* C49 TiSi2: DFT-PBEsol unit-cell volume 166.9 Å³, number of formula units Z 4, volume per atom 13.91 Å³
* KLi2TaS4 [Ama2]: r²SCAN+rVV10 unit-cell volume 828.5 Å³, number of atoms in the cell 32, volume per atom 25.89 Å³
* Pd4Os3 [C2/m]: BEEF-vdW unit-cell volume (14 atoms) 209.9 Å³, volume per atom 14.99 Å³
* Co2Fe12Ru3Tm2 [R-3m]: DFT-PBE unit-cell volume (hexagonal axes, 57 atoms) 772.9 Å³